Computed values

Within HSE06, CdInPSe [Pmn2₁] (temperature: 300) is found to have a κL,c (300 K, BTE, HSE06) of 9.22 W m⁻¹ K⁻¹.